DFT results

| Crystal | Theory | Result |
|---|---|---|
| Bi₂Te₃/MoSi₂N₄ bilayer | r²SCAN+rVV10 | binding energy 15.7 meV/Å²; spacing 3.53 Å |
| In2Se3-tet/HfS₃ bilayer | r²SCAN+rVV10 | binding energy 14.02 meV/Å²; spacing 3.449 Å; interface dipole 0.02 eV |
| GaSe/Mo₀.₅W₀.₅Se₂ bilayer | r²SCAN+rVV10 | binding energy 14.53 meV/Å²; spacing 3.524 Å; interface dipole -0.036 eV |
| TiNBr on ZnPS3 | r²SCAN+rVV10 | binding energy 12.01 meV/Å²; spacing 3.525 Å; interface dipole -0.013 eV |